DFT results

Task: estimate the r2SCAN + spin-orbit coupling result for MnNiIr2 (space group I-4m2, #119).
Answer: magnetic anisotropy energy 2.8 meV per magnetic atom